First-principles data

- AlBN₂ (P3m1, trigonal): PBEsol unit cell volume (Z = 1) 32.84 Å³
- Ti₅Rh₄Al intermetallic (P4/mmm, tetragonal): r2SCAN unit cell volume (Z = 1) 150.2 Å³
- KBa₃Zr₂Nb₂O₁₂ (P4̄m2, tetragonal): r2SCAN unit cell volume 281.8 Å³, number of atoms in the cell 20
- AcNiSn intermetallic (I4₁md, tetragonal): r2SCAN unit cell volume (12 atoms) 315.4 Å³
- NbSeI (R3m, rhombohedral): r2SCAN+rVV10 unit cell volume (hexagonal axes, Z = 12) 955.1 Å³
- Al₃BP₄ (R3m, rhombohedral): revTPSS unit cell volume (hexagonal axes) 441.7 Å³, number of atoms in the cell 24, volume per atom 18.41 Å³
- SbGa2NAs2 (Imm2): rMS-RPBEl unit cell volume 254.3 Å³, number of atoms in the cell 12, volume per atom 21.19 Å³
- EuGa2(SeO3)4 (P2/m): r2SCAN unit cell volume 265.1 Å³, number of formula units Z 1, volume per atom 13.95 Å³
- magnesium telluride (F4̄3m, cubic): r2SCAN unit cell volume (8 atoms) 269.6 Å³
- spinel nickel chromite (Fd3̄m, cubic): rev-vdW-DF2 unit cell volume (Z = 8) 564.5 Å³
- WSSe (R3m, rhombohedral): GFN1-xTB (tight binding) unit cell volume (hexagonal axes, 9 atoms) 157.8 Å³
- cadmium gallium niobium oxide (Cd₂GaNbO₆) (P4/mmm, tetragonal): SevenNet-l3i5 (machine-learned potential) unit cell volume (10 atoms) 125.0 Å³
- SrYAl₂Ga₂ intermetallic (Imm2, orthorhombic): vdW-DF2 unit cell volume 274.7 Å³, number of formula units Z 2
- zirconium dodecaboride (Fm3̄m, cubic): BEEF-vdW unit cell volume 405.6 Å³, number of atoms in the cell 52
- yttrium gallium aluminum oxide (YGa₅Al₂O₁₂) (R3, rhombohedral): MACE-MPA-0 (machine-learned potential) unit cell volume (hexagonal axes, 60 atoms) 613.1 Å³
- RuCuCo intermetallic (Pmm2, orthorhombic): PET-OMat-S (machine-learned potential) unit cell volume 74.04 Å³, number of formula units Z 2
- calcium palladium antimonide (CaPd₂Sb) (R3̄m, rhombohedral): BEEF-vdW unit cell volume (hexagonal axes, Z = 3) 264.8 Å³
- Ti3InO (Cmcm): PBEsol unit cell volume (20 atoms) 291.2 Å³
- SrPdNi (Imma): PBEsol unit cell volume 214.6 Å³, number of atoms in the cell 12
- Cs₃Gd(PO₄)₂ (P2₁, monoclinic): r2SCAN unit cell volume 1091 Å³, number of atoms in the cell 56
- Ba₄Sr₆PdPt intermetallic (C2/m, monoclinic): WC unit cell volume (24 atoms) 1050 Å³, volume per atom 43.77 Å³
- indium gallium nitride (InGa₂N₃) (P6₃mc, hexagonal): GFN1-xTB (tight binding) unit cell volume 171.4 Å³, number of atoms in the cell 12, volume per atom 14.28 Å³
- SnZnTe2 (P4mm): rev-vdW-DF2 unit cell volume 122.9 Å³, number of atoms in the cell 4
- CdZn3S3Se (R3m): SevenNet-0 (machine-learned potential) unit cell volume (hexagonal axes, 24 atoms) 440.2 Å³